First-principles data

Be3ZnSeTe3 (Pm, monoclinic)
functional: DFT-r2SCAN
avg. NN distance at the Be site (4 neighbors): 2.425 Å